Crystal	Functional	Sizes of spin moments without 4f moments (with spin-orbit coupling, Ir) [μB]
double perovskite NaSm<sub>2</sub>IrO<sub>6</sub>	DFT-r2SCAN	0.74